Computed values

As2SeOBr2 (space group Pm) was studied in r2SCAN+D3(BJ), where its electron effective mass equals 0.48 m_0. Within r2SCAN, LaNi₂Zn₁₀ (space group Fmmm, #69) is found to have a (ρλ)_max (worst transport axis) of 16.0 ×10⁻¹⁶ Ω m². LaMoN₃ (space group Ama2, #40) was studied in DD-r2SCANH, where its calculated lowest direct band-gap energy E_dir equals 1.994 eV and its 50th-percentile optical transition energy equals 6.077 eV. TiMnAg₆ (space group P4/mmm, #123) was studied in BEEF-vdW, where its formation energy per atom equals 0.19 eV/atom. Within HSE06, Ca2GeI6 (space group P-31m) is found to have a calculated minimum direct band gap of 3.75 eV, a calculated band gap including spin-orbit coupling of 3.62 eV and a calculated smallest same-k valence-to-conduction gap with SOC of 3.62 eV. Within r2SCAN, Pb₂ZnSnSe₂Te₂ (space group P-1, #2) (remark: doubtful: the cell and its end members may not have kept one structure) is found to have a mixing enthalpy with respect to P2/m PbSnSeTe and P2/m PbZnSeTe of 23.39 meV atom⁻¹. ErCu₂Ge₂ (space group I4/mmm, #139) was studied in r2SCAN, where its CIE L* equals 75, its CIE 1976 a* coordinate equals 4, its b* equals 0.00 and its chroma C* equals 4. CdZnGe₂P₄ (space group I-4, #82) was studied in r2SCAN, where its net magnetic moment μ equals 0.00 μB per atom. Mg₂Ga (space group Cmcm, #63) was studied in r2SCAN, where its Ga 4s PDOS per atom integrated over occupied states equals 1.7, its occupied Ga 4s band centre relative to EF equals -6.14 eV, its Ga 4p PDOS per atom integrated over occupied states equals 3.3 and its occupied Ga 4p band centre relative to EF equals -2.76 eV. Sr₃Rh (space group Cmcm, #63) was studied in r2SCAN+rVV10, where its σ_abs/V for a small spherical nanoparticle in water at λ = 400–700 nm equals 30 μm²/μm³ and its σ_abs/V for a small spherical nanoparticle in water at λ = 700–1350 nm equals 7.9 μm²/μm³. Pt₂SnO₆ (space group C2/m, #12) was studied in r2SCAN and r2SCAN+rVV10, where its ε∞ equals 6.06, its phonon contribution to the static permittivity equals 3.51, its optical index n equals 2.46, its double refraction equals 0.939, its sub-gap reflectivity R equals 0.178 and its optical polarizability equals 16.2 Å³ per formula unit. InMoSe2 (space group P63/mmc) was studied in PBEsol, where its volume equals 22.0 A^3/atom. ZrCu₅Al₇ (space group Imm2, #44) was studied in r2SCAN (remark: metallic, and in good metals electrons carry most of the heat), where its B/G equals 1.56, its compressional wave velocity equals 6.71 km s⁻¹, its shear wave velocity equals 3.95 km s⁻¹, its vm equals 4.38 km s⁻¹, its Debye temperature (ΘD) equals 539 K and its glass limit of κ_lat equals 1.4 W m⁻¹ K⁻¹. (N₂H₆)₂(N₂H₅)₂(P₆O₁₈) (space group P-1, #2) was studied in r2SCAN+rVV10, where its hole mass 4° off the a-axis equals 35 m_0. Within r2SCAN, CsNi₄As₂ (space group P6₃/mmc, #194) is found to have a volume of 17.9 A^3/atom. Holes in HfPtGe (space group Pnma) was studied in r2SCAN+SOC (remark: The undoped crystal's own electrons and holes change the coefficient by 10 μV/K or more up to 10²⁰ per cm³ at 300 K, up to 10²¹ at 600 K and up to 10²¹ at 900 K, and the second set's often at heavier doping and lower temperature too. Those values, of which some even have their sign reversed, hang on the overlap, and on giving electrons and holes the same relaxation time. HSE06 gives these bands no gap), where its largest ratio of power factor to scattering time at 300 K equals 13 ×10¹⁰ W/(m K² s), its largest ratio of power factor to scattering time at 600 K equals 20 ×10¹⁰ W/(m K² s) and its largest ratio of power factor to scattering time at 900 K equals 17 ×10¹⁰ W/(m K² s).